Calculated properties

C13H15N2O5PS (space group P-1) / r2SCAN+rVV10 shifted to the HSE06 gap / long-wavelength index of refraction: 1.76 / high-frequency dielectric constant: 3.08 / refractive index at a wavelength of 589 nm: 1.80 / static electronic birefringence: 0.290 / Δn at 589 nm: 0.334 / Abbe number (νd): 22
C4H10N10O8P2Zn3 (space group C2/c) / r2SCAN+rVV10 shifted to the HSE06 gap / long-wavelength index of refraction: 1.69 / high-frequency dielectric constant: 2.85 / refractive index at a wavelength of 589 nm: 1.71 / static electronic birefringence: 0.104 / Δn at 589 nm: 0.111 / Abbe number (νd): 48
YHfSbO6 (space group P-31c) / r2SCAN shifted to the HSE06 gap / long-wavelength index of refraction: 1.91 / high-frequency dielectric constant: 3.63 / refractive index at a wavelength of 589 nm: 1.93 / static electronic birefringence: 0.085 / Δn at 589 nm: 0.091 / Abbe number (νd): 46
MoHfPaO6 (space group P-31c) / r2SCAN+U shifted to the HSE06 gap / long-wavelength index of refraction: 2.21 / high-frequency dielectric constant: 4.87 / refractive index at a wavelength of 589 nm: 2.28 / static electronic birefringence: 0.182 / Δn at 589 nm: 0.198 / Abbe number (νd): 20
BiInPt2Hf2 (space group I-42d) / r2SCAN shifted to the HSE06 gap / long-wavelength index of refraction: 4.14 / high-frequency dielectric constant: 17.1 / refractive index at a wavelength of 589 nm: 5.46 / static electronic birefringence: 0.033 / Δn at 589 nm: 0.274 / direct-transition absorption onset at α = 1 × 10⁴ cm⁻¹: 1.50 eV
cubic ZrSrO3 / r2SCAN shifted to the HSE06 gap / long-wavelength index of refraction: 1.97 / high-frequency dielectric constant: 3.87 / refractive index at a wavelength of 589 nm: 2.00 / Abbe number (νd): 38 / direct-transition absorption onset at α = 1 × 10⁴ cm⁻¹: 5.30 eV / theoretical E_onset − Eg: 0.43 eV
type-IV clathrate Si (space group P6/mmm) / r2SCAN shifted to the HSE06 gap / long-wavelength index of refraction: 3.07 / high-frequency dielectric constant: 9.40 / refractive index at a wavelength of 589 nm: 3.45 / static electronic birefringence: 0.027 / Δn at 589 nm: 0.042 / direct-transition absorption onset at α = 1 × 10⁴ cm⁻¹: 2.39 eV; vs expt.: Si (Fd-3m): refractive index = 3.4 (infrared); Si (diamond, Fd-3m): electronic permittivity = 11.9 (298 K)
CaMgCdF6 (space group P42nm) / r2SCAN shifted to the HSE06 gap / long-wavelength index of refraction: 1.44 / high-frequency dielectric constant: 2.08 / refractive index at a wavelength of 589 nm: 1.45 / static electronic birefringence: 0.023 / Δn at 589 nm: 0.023 / Abbe number (νd): 90
NbO2F (space group P-1) / r2SCAN shifted to the HSE06 gap / long-wavelength index of refraction: 2.02 / high-frequency dielectric constant: 4.07 / refractive index at a wavelength of 589 nm: 2.10 / static electronic birefringence: 0.495 / Δn at 589 nm: 0.571 / Abbe number (νd): 17
Ag4Br3Cl (space group Pmmn) / r2SCAN+rVV10 shifted to the HSE06 gap / long-wavelength index of refraction: 2.02 / high-frequency dielectric constant: 4.06 / refractive index at a wavelength of 589 nm: 2.10 / static electronic birefringence: 0.033 / Δn at 589 nm: 0.032 / direct-transition absorption onset at α = 1 × 10⁴ cm⁻¹: 2.72 eV
inverse spinel Fe2MgO4 (space group Imma) / r2SCAN+U shifted to the HSE06 gap / long-wavelength index of refraction: 2.11 / high-frequency dielectric constant: 4.44 / refractive index at a wavelength of 589 nm: 2.20 / static electronic birefringence: 0.048 / Δn at 589 nm: 0.056 / Abbe number (νd): 15; vs expt.: Fe2MgO4 (magnesioferrite, Fd-3m): refractive index = 2.39 (at 589 nm)
C12H9BrClN3O4 (space group P-1) / r2SCAN+rVV10 shifted to the HSE06 gap / long-wavelength index of refraction: 1.83 / high-frequency dielectric constant: 3.34 / refractive index at a wavelength of 589 nm: 1.90 / static electronic birefringence: 0.306 / Δn at 589 nm: 0.374 / Abbe number (νd): 13
VAlSbO6 (space group P4_2nm) / r2SCAN+U shifted to the HSE06 gap / long-wavelength index of refraction: 2.11 / high-frequency dielectric constant: 4.44 / refractive index at a wavelength of 589 nm: 2.18 / static electronic birefringence: 0.111 / Δn at 589 nm: 0.120 / Abbe number (νd): 22
AgMgZnF6 (space group C2/c) / r2SCAN shifted to the HSE06 gap / long-wavelength index of refraction: 1.64 / high-frequency dielectric constant: 2.69 / refractive index at a wavelength of 589 nm: 1.73 / static electronic birefringence: 0.074 / Δn at 589 nm: 0.096 / Abbe number (νd): 5.2
InAg2AsTe4 (space group I-4) / r2SCAN+rVV10 shifted to the HSE06 gap / long-wavelength index of refraction: 3.41 / high-frequency dielectric constant: 11.6 / refractive index at a wavelength of 589 nm: 3.64 / static electronic birefringence: 0.073 / Δn at 589 nm: 0.535 / direct-transition absorption onset at α = 1 × 10⁴ cm⁻¹: 1.44 eV
CuKO2 (space group Cmcm) / r2SCAN shifted to the HSE06 gap / long-wavelength index of refraction: 1.87 / high-frequency dielectric constant: 3.50 / refractive index at a wavelength of 589 nm: 1.95 / static electronic birefringence: 0.609 / Δn at 589 nm: 0.731 / Abbe number (νd): 14